* tetragonal Hf2CaBaO6 (I-42m, no. 121): SevenNet-0 (machine-learned potential) volume of the conventional unit cell 279.2 Å³, number of atoms in the cell 20
* Pd3In2 (P-3m1): DFT (PBEsol) volume of the conventional unit cell (5 atoms) 92.38 Å³